Computed values

monoclinic ordered Cd0.5Mg0.5Cl2 in C2/m, No. 12, two-dimensional (2D) nanosheet, 1L nanosheet / PET-OMAD-S+D3(BJ) (machine-learned potential) / cleaving energy: 0.3 J m-2